Computed values

Formula; Space group; Method; Result
Rb2AcUTe4; P2/m; r2SCAN+rVV10; "mean Bader charge on rubidium atoms 0.78 e; mean Bader charge on actinium atoms 1.91 e; mean Bader charge on uranium atoms 1.74 e; mean Bader charge on tellurium atoms -1.30 e"
CaPdP2O7; Imma; r2SCAN meta-GGA; "mean Bader charge on calcium atoms 1.71 e; mean Bader charge on palladium atoms 0.94 e; mean Bader charge on phosphorus atoms 3.87 e; mean Bader charge on oxygen atoms -1.48 e"